Simulation summary

We ran r²SCAN on the (0001) surface of FeRh4Si2 [R-3m] (ending in Rh over Si) and found that its γ_surf is 1.85 J m⁻².